Computed values

r²SCAN+rVV10 with HSE06 band edges gives tin on the cadmium site in chalcopyrite CdSnAs2 (at the chemical potential limit most favorable to the defect) (remark: further charges may be stable) a formation energy in the +2 charge state with the Fermi level at the valence band maximum of -0.29 eV, a formation energy in the +1 charge state with the Fermi level at the valence band maximum of -0.03 eV and a formation energy in the 0 charge state with the Fermi level at the valence band maximum of 0.24 eV.
r²SCAN with HSE06 band edges predicts that a thulium-for-titanium substitution in Ti3O3N2 in Cmcm (4c site (0, 0.2, 0.25), in equilibrium with the host's decomposition products) has a formation energy in the 0 charge state with the Fermi level at the valence band maximum of 3.54 eV and a formation energy in the -1 charge state with the Fermi level at the valence band maximum of 3.54 eV.
r²SCAN with HSE06 band edges predicts that a sodium-for-silver substitution in orthorhombic Ag2SO4 (at the chemical potential limit most favorable to the defect) has a formation energy in the 0 charge state with the Fermi level at the valence band maximum of 0.17 eV.
r²SCAN with HSE06 band edges predicts that a nitrogen-for-sulfur substitution in AgBiS2 in R-3m (at the chemical potential limit most favorable to the defect) has a formation energy in the 0 charge state with the Fermi level at the valence band maximum of 3.51 eV and a formation energy in the -1 charge state with the Fermi level at the valence band maximum of 3.51 eV.
r²SCAN with HSE06 band edges predicts that the sulfur self-interstitial in InPS4 in I-4 (at the chemical potential limit most favorable to the defect) has a formation energy in the +2 charge state with the Fermi level at the valence band maximum of -0.46 eV, a formation energy in the +1 charge state with the Fermi level at the valence band maximum of 0.23 eV, a formation energy in the 0 charge state with the Fermi level at the valence band maximum of 1.01 eV, a formation energy in the -1 charge state with the Fermi level at the valence band maximum of 4.19 eV and a formation energy in the -2 charge state with the Fermi level at the valence band maximum of 6.79 eV.
r²SCAN+rVV10 with HSE06 band edges predicts that N on Se's site in Ag2CdSnSeS3 in Cm (in the growth that favours it most) has a formation energy in the +1 charge state with the Fermi level at the valence band maximum of 4.38 eV, a formation energy in the 0 charge state with the Fermi level at the valence band maximum of 3.60 eV and a formation energy in the -1 charge state with the Fermi level at the valence band maximum of 4.27 eV.
r²SCAN with HSE06 band edges predicts that a nitrogen-for-oxygen substitution in K2AgSb3O9 in Pn-3 (Wyck. 24h, x/a = 0.04, y/b = 0.09, z/c = 0.75, allowed chemical potentials that minimize the defect's E_f) has a formation energy in the +1 charge state with the Fermi level at the valence band maximum of 3.50 eV, a formation energy in the 0 charge state with the Fermi level at the valence band maximum of 4.18 eV and a formation energy in the -1 charge state with the Fermi level at the valence band maximum of 6.13 eV.
r²SCAN+rVV10 with HSE06 band edges predicts that a magnesium-for-yttrium substitution in YAuS2 in R-3m (at the chemical potential limit most favorable to the defect) has a formation energy in the 0 charge state with the Fermi level at the valence band maximum of 1.38 eV and a formation energy in the -1 charge state with the Fermi level at the valence band maximum of 1.46 eV.
r²SCAN with HSE06 band edges predicts that a sulfur-for-fluorine substitution in Mg5(BO3)3F in Pnma (at the chemical potential limit most favorable to the defect) (remark: further charges may be stable) has a formation energy in the +3 charge state with the Fermi level at the valence band maximum of -1.22 eV, a formation energy in the +1 charge state with the Fermi level at the valence band maximum of 1.58 eV, a formation energy in the 0 charge state with the Fermi level at the valence band maximum of 3.86 eV and a formation energy in the -1 charge state with the Fermi level at the valence band maximum of 6.76 eV.
r²SCAN with HSE06 band edges predicts that a nitrogen-for-arsenic substitution in ZnAs2 in P4_32_12 (Wyckoff position 8b at (0.0, 0.98, 0.87), most favourable chemical potential limit for the defect) (remark: further charges may be stable) has a formation energy in the 0 charge state with the Fermi level at the valence band maximum of 2.41 eV.
r²SCAN with HSE06 band edges gives a europium-for-mercury substitution in HgBeSe2 in I-42d (at the chemical potential limit most favorable to the defect) a formation energy in the +1 charge state with the Fermi level at the valence band maximum of 0.62 eV, a formation energy in the 0 charge state with the Fermi level at the valence band maximum of 1.15 eV and a formation energy in the -1 charge state with the Fermi level at the valence band maximum of 3.73 eV.
r²SCAN with HSE06 band edges predicts that an oxygen-site vacancy in Ca3SbBO3 in P6_3/mmc (at the chemical potential limit most favorable to the defect) has a formation energy in the +2 charge state with the Fermi level at the valence band maximum of 0.41 eV, a formation energy in the +1 charge state with the Fermi level at the valence band maximum of 0.83 eV, a formation energy in the 0 charge state with the Fermi level at the valence band maximum of 1.59 eV, a formation energy in the -1 charge state with the Fermi level at the valence band maximum of 4.59 eV and a formation energy in the -2 charge state with the Fermi level at the valence band maximum of 7.90 eV.
r²SCAN+rVV10 with HSE06 band edges predicts that the sulfur self-interstitial in wurtzite CdS (at the chemical potential limit most favorable to the defect) has a formation energy in the +3 charge state with the Fermi level at the valence band maximum of 1.14 eV, a formation energy in the +2 charge state with the Fermi level at the valence band maximum of 0.61 eV, a formation energy in the +1 charge state with the Fermi level at the valence band maximum of 0.81 eV, a formation energy in the 0 charge state with the Fermi level at the valence band maximum of 1.47 eV and a formation energy in the -2 charge state with the Fermi level at the valence band maximum of 6.03 eV.
r²SCAN with HSE06 band edges gives Bi vacancy in HoPdBi in F-43m (in the growth that favours it most) a formation energy in the +2 charge state with the Fermi level at the valence band maximum of 3.77 eV, a formation energy in the +1 charge state with the Fermi level at the valence band maximum of 3.07 eV and a formation energy in the 0 charge state with the Fermi level at the valence band maximum of 3.14 eV.
r²SCAN+rVV10 with HSE06 band edges predicts that a carbon-site vacancy in C8H8O2 in P2_1/c (Wyckoff position 4e at (0.16, 0.02, 0.38), chemical potentials fixed by the host's decomposition products) has a formation energy in the +1 charge state with the Fermi level at the valence band maximum of 0.47 eV and a formation energy in the 0 charge state with the Fermi level at the valence band maximum of 0.66 eV.
r²SCAN+rVV10 with HSE06 band edges predicts that Mg on Tm's site in CsTmZnTe3 in Cmcm (in the growth that favours it most) (remark: further charges may be stable) has a formation energy in the +1 charge state with the Fermi level at the valence band maximum of 0.96 eV, a formation energy in the 0 charge state with the Fermi level at the valence band maximum of 0.61 eV and a formation energy in the -1 charge state with the Fermi level at the valence band maximum of 0.86 eV.
r²SCAN with HSE06 band edges predicts that an interstitial hydrogen atom in PtF4 in Fdd2 (at the chemical potential limit most favorable to the defect) has a formation energy in the +1 charge state with the Fermi level at the valence band maximum of -1.26 eV and a formation energy in the 0 charge state with the Fermi level at the valence band maximum of 0.43 eV.
r²SCAN with HSE06 band edges predicts that an interstitial hydrogen atom in YCuTeS in P2_1/c (at the chemical potential limit most favorable to the defect) has a formation energy in the +1 charge state with the Fermi level at the valence band maximum of 1.33 eV, a formation energy in the 0 charge state with the Fermi level at the valence band maximum of 1.80 eV and a formation energy in the -1 charge state with the Fermi level at the valence band maximum of 2.40 eV.
r²SCAN with HSE06 band edges predicts that F on O's site in forsterite (Mg2SiO4) in Pnma (site 8d at 0.16 0.53 0.28, in the growth that favours it most) has a formation energy in the +1 charge state with the Fermi level at the valence band maximum of -2.84 eV, a formation energy in the 0 charge state with the Fermi level at the valence band maximum of 2.75 eV and a formation energy in the -1 charge state with the Fermi level at the valence band maximum of 7.88 eV.
r²SCAN with HSE06 band edges gives an oxygen-site vacancy in quartz-type GeO2 (at the chemical potential limit most favorable to the defect) (remark: further charges may be stable) a formation energy in the +2 charge state with the Fermi level at the valence band maximum of -4.32 eV and a formation energy in the 0 charge state with the Fermi level at the valence band maximum of 0.62 eV.
r²SCAN+rVV10 with HSE06 band edges gives cadmium on the magnesium site in MgHgCd2S4 in I-42m (at the chemical potential limit most favorable to the defect) a formation energy in the +2 charge state with the Fermi level at the valence band maximum of -0.16 eV, a formation energy in the +1 charge state with the Fermi level at the valence band maximum of 0.28 eV and a formation energy in the 0 charge state with the Fermi level at the valence band maximum of -0.05 eV.
r²SCAN+rVV10 with HSE06 band edges predicts that a palladium-site vacancy in Rb2Pd3Se4 in Fddd (8a site (0.12, 0.12, 0.12), most favorable growth conditions for the defect) has a formation energy in the +2 charge state with the Fermi level at the valence band maximum of 0.98 eV, a formation energy in the +1 charge state with the Fermi level at the valence band maximum of 0.89 eV, a formation energy in the 0 charge state with the Fermi level at the valence band maximum of 1.20 eV, a formation energy in the -1 charge state with the Fermi level at the valence band maximum of 1.99 eV and a formation energy in the -2 charge state with the Fermi level at the valence band maximum of 3.23 eV.
r²SCAN+rVV10 with HSE06 band edges predicts that a thorium-site vacancy in K2ThSeS2 in C2/m (at the chemical potential limit most favorable to the defect) (remark: further charges may be stable) has a formation energy in the +4 charge state with the Fermi level at the valence band maximum of 0.70 eV, a formation energy in the +3 charge state with the Fermi level at the valence band maximum of 1.09 eV, a formation energy in the +2 charge state with the Fermi level at the valence band maximum of 1.07 eV, a formation energy in the +1 charge state with the Fermi level at the valence band maximum of 2.40 eV, a formation energy in the 0 charge state with the Fermi level at the valence band maximum of 3.48 eV and a formation energy in the -2 charge state with the Fermi level at the valence band maximum of 7.12 eV.
r²SCAN with HSE06 band edges gives a neodymium-for-calcium substitution in Ca2Ta2O7 in C2/m (at the chemical potential limit most favorable to the defect) a formation energy in the +1 charge state with the Fermi level at the valence band maximum of -3.96 eV, a formation energy in the 0 charge state with the Fermi level at the valence band maximum of 1.10 eV and a formation energy in the -1 charge state with the Fermi level at the valence band maximum of 7.02 eV.